Computed values

According to PBEsol, ZrAlSb (#62) has a calculated density of 6.43 g/cc and a density of states at the Fermi level of 0.19 per eV per atom.